Simulation summary

[DFT-r2SCAN] TbFe2B2 (space group #139): average atomic basin volume of terbium from Bader analysis = 15.2 Å³, average atomic basin volume of iron from Bader analysis = 10.9 Å³, average atomic basin volume of boron from Bader analysis = 11.8 Å³
[r²SCAN+rVV10] CoPt2Se6 (space group #12): average atomic basin volume of cobalt from Bader analysis = 10.4 Å³, average atomic basin volume of platinum from Bader analysis = 17.4 Å³, average atomic basin volume of selenium from Bader analysis = 23.9 Å³
[r²SCAN+rVV10] RbMgPuTe3 (space group #11): average atomic basin volume of rubidium from Bader analysis = 30.0 Å³, average atomic basin volume of magnesium from Bader analysis = 7.1 Å³, average atomic basin volume of plutonium from Bader analysis = 23.5 Å³, average atomic basin volume of tellurium from Bader analysis = 52.9 Å³
[r²SCAN+U] CaMn4O8 (space group P-1): average atomic basin volume of calcium from Bader analysis = 13.1 Å³, average atomic basin volume of manganese from Bader analysis = 7.4 Å³, average atomic basin volume of oxygen from Bader analysis = 14.7 Å³
[DFT-r2SCAN] Er3Pt (space group Pnma): average atomic basin volume of erbium from Bader analysis = 23.1 Å³, average atomic basin volume of platinum from Bader analysis = 36.1 Å³
[DFT-r2SCAN] PdTcF6 (space group #148): average atomic basin volume of palladium from Bader analysis = 14.8 Å³, average atomic basin volume of technetium from Bader analysis = 10.3 Å³, average atomic basin volume of fluorine from Bader analysis = 13.7 Å³
[DFT-r2SCAN] BiAu3O6 (space group #12): average atomic basin volume of bismuth from Bader analysis = 17.3 Å³, average atomic basin volume of gold from Bader analysis = 18.7 Å³, average atomic basin volume of oxygen from Bader analysis = 12.1 Å³
[r²SCAN+rVV10] C13H10I2N2O (space group #15): average atomic basin volume of carbon from Bader analysis = 10.1 Å³, average atomic basin volume of hydrogen from Bader analysis = 5.5 Å³, average atomic basin volume of oxygen from Bader analysis = 15.9 Å³, average atomic basin volume of nitrogen from Bader analysis = 14.2 Å³, average atomic basin volume of iodine from Bader analysis = 45.2 Å³